HSEsol predicts that rhombohedral Y4Pd2ZnGa [R-3m] has a DOS near E_F (about ±0.2 eV) of 0.525 states/eV per atom.
r2SCAN+rVV10 predicts that monoclinic Sb5Se5S2 [C2/m] has a free-carrier plasma energy without interband screening of 2.85 eV, a minimum unscreened plasma energy over polarizations of 0.52 eV, a solar absorptance of an opaque sample of 51 %, a light transmittance τ_v of a 10 nm layer of 24 % and an average interband contribution to Im(ε) in the 800–2500 nm range of 12.
HSE06 hybrid DFT gives CeNp5S6 [C2/m] a calculated band gap of 0.00 eV.
r2SCAN+rVV10 gives rhombohedral Na2MgGeBr6 [R3] a distance to the convex hull of 44 meV atom⁻¹, a cohesive energy of 3.06 eV per atom and a D_calc of 3.74 g/cm^3.
r2SCAN meta-GGA gives tetragonal BaIrIn3 [I4mm] a minimum iridium–indium bond distance d_min of 2.62 angstrom and a minimum barium–indium bond distance d_min of 3.59 angstrom.
r2SCAN+U gives orthorhombic FrZnVF6 [Imma] a distance to the convex hull of 0.0 meV atom⁻¹, a D_calc of 5.24 g/cm^3 and a heat of formation with spin-orbit effects included of -3.026 eV per atom.
r2SCAN shifted to the HSE06 gap predicts that triclinic CdZn2(BO3)2 [P1] has a direct absorption onset at α = 1 μm⁻¹ of 4.85 eV, a calculated onset–gap separation (E_onset − E_gap) of 0.77 eV, a direct absorption onset at α = 10 μm⁻¹ of 6.12 eV, a coefficient of direct absorption for 589 nm light of 0.00 per μm and a photovoltaic efficiency limit of a 0.5 μm film from direct optical transitions of 0.0 %.
optPBE-vdW predicts that hexagonal YAgP [P-6m2] has a lowest zone-centre optic mode frequency (negative when imaginary) of 49.16 cm-1.
r2SCAN meta-GGA gives orthorhombic Ti6Co2Pt [Immm] a R at λ = 450 nm of 55 %, a R at λ = 550 nm of 57 %, a R at λ = 633 nm of 58 % and a R at λ = 650 nm of 58 %.
PBEsol+DMFT predicts that a neutral vacant Pt site (Va_Pt) in tetragonal CoPtNi2 [P4/mmm] (supercell size: 32 atoms) has a maximum long-time d-shell magnetic moment in the paramagnetic phase of 1.592 μ_B and a max. instantaneous d moment of 1.892 μ_B.
r2SCAN with spin–orbit coupling gives conduction electrons in tetragonal ZrSiTe [P4/nmm] (remark: The undoped crystal's own electrons and holes change the coefficient by 10 μV/K or more up to 10²¹ per cm³ at 300 K, up to 10²¹ at 600 K and up to 10²¹ at 900 K, and the second set's often at heavier doping and lower temperature too. Those values hang on the overlap, and on giving electrons and holes the same relaxation time. r2SCAN can close a real gap. HSE06 gives these bands no gap) a thermopower S with 1e+18 carriers/cm³ at 600 K of -8 uV/K, a thermopower S with 1e+19 carriers/cm³ at 600 K of -8 uV/K and a thermopower S with 1e+20 carriers/cm³ at 600 K of -8 uV/K.
r2SCAN+U gives NiPtO3 [R-3] a √⟨u_c²⟩ of Ni at 298 K of 0.066 angstrom, an rms thermal displacement of Ni atoms normal to the c axis at 298 K of 0.063 angstrom, a √⟨u_c²⟩ of Pt at 298 K of 0.053 angstrom, an rms thermal displacement of Pt atoms normal to the c axis at 298 K of 0.047 angstrom, a √⟨u_c²⟩ of O at 298 K of 0.071 angstrom and an rms thermal displacement of O atoms normal to the c axis at 298 K of 0.066 angstrom.